Calculated properties

Task: estimate the DFT (r2SCAN) result for LaMo2NSi2 [I4/mmm, #139].
Answer: unit-cell volume 203.4 Å³ and number of formula units Z 2

Task: estimate the DFT (r2SCAN) result for ThPdGa2 [Cmcm].
Answer: unit-cell volume (16 atoms) 313.9 Å³ and volume per atom 19.62 Å³

Task: estimate the PET-OMat-S (machine-learned potential) result for AgLa2Sc [P4mm, #99].
Answer: unit-cell volume 114.0 Å³ and number of formula units Z 1

Q: What does DFT (PBEsol) give for Al2STe2 [Imm2, #44]?
A: The unit-cell volume (10 atoms) is 282.9 Å³ and the volume per atom is 28.29 Å³.

Q: What does DFT (PBE) give for rock-salt ZnTe [Fm-3m] (remark: doubtful)?
A: The unit-cell volume is 191.2 Å³ and the number of formula units Z is 4.

Q: What does r2SCAN+SOC give for Au2LaZn3 [P6/mmm, #191]?
A: The unit-cell volume (6 atoms) is 114.5 Å³.

Task: estimate the DFT (PBEsol) result for BaTaO3 [Pm-3m].
Answer: unit-cell volume 68.06 Å³, number of atoms in the cell 5 and volume per atom 13.61 Å³

Q: What does PET-OMat-S+D3(BJ) (machine-learned potential) give for Ga3NO3 [R-3m, #166]?
A: The unit-cell volume (hexagonal axes, Z = 6) is 441.3 Å³ and the volume per atom is 10.51 Å³.

Q: What does DFT (r2SCAN) give for As3In5Sb2 [R3m, #160]?
A: The unit-cell volume (hexagonal axes) is 934.8 Å³, the number of atoms in the cell is 30 and the volume per atom is 31.16 Å³.

Q: What does DFT (r2SCAN) give for CN2Nb2Zr [P3m1, #156]?
A: The unit-cell volume (6 atoms) is 68.31 Å³.

Task: estimate the r2SCAN+SOC result for Al3Ir4W [P4/mmm, #123].
Answer: unit-cell volume 109.9 Å³ and number of atoms in the cell 8

Q: What does LAK give for CdMgO2 [I-42d, #122]?
A: The unit-cell volume is 227.6 Å³ and the number of atoms in the cell is 16.

Q: What does SevenNet-l3i5 (machine-learned potential) give for GaIn5 [C2/m, #12]?
A: The unit-cell volume is 315.6 Å³ and the number of atoms in the cell is 12.

Task: estimate the HSE06+D3 result for Al2PSb [I-42d, #122].
Answer: unit-cell volume 377.3 Å³ and number of atoms in the cell 16

Task: estimate the DFT (PBE) result for BiNi2SbY2 [R3m, #160].
Answer: unit-cell volume (hexagonal axes, Z = 3) 398.4 Å³

Task: estimate the DFT (r2SCAN) result for AgCaMnP [P4/nmm, #129].
Answer: unit-cell volume (Z = 2) 160.1 Å³